Calculated properties

| Crystal | Space group | Case | Method | Remark | Result | expt. |
|---|---|---|---|---|---|---|
| BiNiTaO$_{6}$ | P4$_{2}$nm | - | r2SCAN+U | - | antiferromagnetic transition temperature 1.0 K; T$_{ord}$ (mean field) 15 K; Curie–Weiss temperature -18 K | - |
| ordered CuSe$_{0.5}$S$_{1.5}$ | Pm | - | DFT (r2SCAN) | metallic, and in good metals electrons carry most of the heat | K/μ 2.61; longitudinal sound velocity 5.04 km/s; shear wave velocity 2.54 km/s; Debye sound velocity v$_{D}$ 2.85 km/s; Θ$_{D}$ 328 K; minimum phonon thermal conductivity 0.84 W/m·K | - |
| Ti$_{5}$GaSb$_{2}$ | I4/mcm | 121Sb Mössbauer spectrum | DFT (r2SCAN) | - | Sb isomer shift δ (vs. InSb) 2.28 mm/s; quadrupole coupling eQV_zz at the Sb site -5.60 mm/s; main component V$_{zz}$ of the EFG tensor at Sb 12.8 ×10²¹ V/m²; asymmetry parameter of the electric field gradient at Sb 0.72 | - |
| Sr3Fe3TaSi2O14 | P321 | at 300 K | r2SCAN+U | - | κ$_{lat}$ (a axis) 1.1 W/m·K; lattice thermal conductivity along the b axis 1.1 W/m·K; lattice thermal conductivity κ$_{l}$ in the c direction 1.7 W/m·K | - |
| V$_{2}$CN | Amm2 | on the lattice of Ta2CN | r2SCAN+rVV10 | - | density of states N(E) averaged over approximately E$_{F}$ ± 0.4 eV 0.552 states/eV per atom | - |
| FeCl$_{2}$ (iron dichloride) | - | sheet, two layers, parallel, Cl over Cl | r2SCAN+rVV10 | - | lattice constant a 3.492 Å; mean nearest-neighbor separation 2.450 Å; thickness between the outermost atoms 9.159 Å; vertical separation of the two layer centers 6.373 Å | - |
| Er$_{5}$Pt$_{2}$Bi | I4/mcm | - | DFT (r2SCAN) | 4f levels left out | calculated band gap 0.00 eV | - |
| TaZrC$_{2}$ | C2/m | - | LAK | - | density of states N(E) averaged over approximately E$_{F}$ ± 0.4 eV 0.254 states/eV per atom | - |
| GdYSc$_{3}$GaO$_{6}$(O$_{2}$)$_{3}$ | P1 | - | DFT (r2SCAN) | the magnetic order is undecided | maximum on-site magnetic moment 6.85 Bohr magnetons; μ_0M_s 0.40 T; energy gain of the FM state over the most stable alternative spin configuration -1 meV per magnetic atom | - |
| SrYAgS$_{3}$ | C2/m | - | DFT (r2SCAN) | - | E$_{f}$ -1.88 eV/atom | - |
| Ta$_{2}$Al | P$\bar{6}$2m | - | hybrid DFT (HSE06) | - | calculated band gap 0.00 eV | Ta2Al (P42/mnm): band gap = 0 eV (metallic, no gap) |
| NiCu$_{3}$ | Cmmm | - | DFT (r2SCAN) | - | average linear coefficient of thermal expansion (CTE) at 100 K 8.1 10⁻⁶/K; average linear coefficient of thermal expansion (CTE) at 200 K 12.2 10⁻⁶/K; average linear coefficient of thermal expansion (CTE) at 300 K 13.4 10⁻⁶/K; average linear coefficient of thermal expansion (CTE) at 400 K 13.8 10⁻⁶/K; average linear coefficient of thermal expansion (CTE) at 500 K 14.1 10⁻⁶/K; average linear coefficient of thermal expansion (CTE) at 700 K 14.3 10⁻⁶/K | - |
| BaIrCuGa | R3m | 193Ir Mössbauer spectrum | DFT (r2SCAN) | - | δ$_{IS}$ (Ir, rel. to Ir metal) 0.70 mm/s | - |
| YCuOS | Pmmn | - | DFT (r2SCAN) | - | electron band mass 0.32 m₀ | - |
| ZrNbMo$_{4}$ | P$\bar{3}$m1 | - | PET-OMat-S (machine-learned potential) | - | Hill-averaged shear modulus G$_{H}$ 62.29 GPa; VRH-averaged elastic modulus E 169.1 GPa; elastic stiffness constant C$_{11}$ 282.4 GPa; elastic stiffness constant C$_{12}$ 155.8 GPa; elastic stiffness constant C$_{13}$ 167.9 GPa; elastic stiffness constant C$_{33}$ 233.2 GPa | - |
| half-Heusler TaFeSb | F$\bar{4}$3m | - | DD-r2SCANH with spin-orbit coupling | - | DD-r2SCANH minimum direct gap minus fundamental gap 0.69 eV | - |
| Sc$_{2}$HfN | Immm | +2.4% biaxial strain in the (001) plane | hybrid DFT (HSE06) | - | density of states N(E) averaged over approximately E$_{F}$ ± 0.2 eV 0.471 states/eV per atom; mean carrier speed at the Fermi energy 3.919 10⁵ m/s; strain energy per atom 19.38 meV per atom; mean in-plane stress (negative in compression) 6.769 GPa | - |
| Zr$_{2}$Se$_{2}$S | Immm | - | DFT (r2SCAN) | - | E$_{f}$ -1.65 eV/atom | - |
| Ra$_{4}$AmO$_{5}$ | I4 | - | DFT (r2SCAN) | - | mean atoms-in-molecules (AIM) basin volume for Ra 28.6 Å^3; mean atoms-in-molecules (AIM) basin volume for Am 22.8 Å^3; mean atoms-in-molecules (AIM) basin volume for O 17.0 Å^3 | - |
| AgRh$_{5}$S$_{8}$ | F$\bar{4}$3m | - | DFT (r2SCAN) | - | mean atoms-in-molecules (AIM) basin volume for Ag 20.3 Å^3; mean atoms-in-molecules (AIM) basin volume for Rh 15.1 Å^3; mean atoms-in-molecules (AIM) basin volume for S 19.0 Å^3 | - |
| Cu3Au-type Pt$_{3}$Pb | - | - | EAM (force field) | - | lowest zone-center optical phonon frequency (negative if imaginary) 32.73 cm^-1 | - |
| Ba6O3NF2 | C2/m | - | DFT (r2SCAN) | - | elastic tensor component C$_{44}$ 35.2 GPa; elastic tensor component C$_{55}$ 36.3 GPa; elastic tensor component C$_{66}$ 29.2 GPa; elastic tensor component C$_{15}$ -6.5 GPa; elastic tensor component C$_{25}$ 7.5 GPa; elastic tensor component C$_{35}$ 0.5 GPa | - |
| K-phase YSiO$_{2}$N | C2/c | - | hybrid DFT (HSE06) | - | calculated band gap 5.77 eV | - |
| Tl$_{2}$TeBr$_{2}$Cl$_{4}$ | I4/m | - | hybrid DFT (HSE06) | - | calculated minimum direct energy gap 3.23 eV; calculated fundamental gap including spin–orbit effects 2.78 eV; calculated SOC-corrected minimum direct gap 3.10 eV | - |